Computed values

r2SCAN run on Cr2Rh9Pt (space group P-1) finished: distance to the convex hull = 29 meV per atom, energy of cohesion = 5.24 eV/atom, Fermi-level density of states = 1.02 per eV per atom, bare electronic specific heat coefficient γ = 28.8 mJ/(mol K²), theoretical density = 12.32 g/cc, heat of formation with spin-orbit effects included = -0.102 eV/atom